Simulation summary

## CaAgGe in Imm2
r2SCAN results
unscreened Drude plasma energy: 3.11 eV
minimum principal-axis bare plasma energy ħω_p,min: 2.91 eV
ħω of the lowest plasmon: 12.09 eV
interband transition threshold: 0.34 eV
solar-weighted absorptance of an optically thick sample: 53 %
luminous transmittance of a 10 nm thick film: 17 %

## Er2LuC2 in C2/m
r2SCAN results
density: 9.27 g/cm³
E$_{compound}$ − E$_{competing}$ phases: 13 meV/atom
density of states at the Fermi energy: 0.05 per eV per atom